DFT results

Calculations on Fm-3m LaSe(100) on I-42d MgGeAs2(101), fit 3 with r2SCAN+rVV10 yield a minimum atom–atom distance between film and substrate of 2.80 angstrom and an interfacial dipole of -1.28 eV.